Q: What does r2SCAN give for AlRu2Sb [Fm-3m]?
A: The heat of formation is -0.4 eV per atom.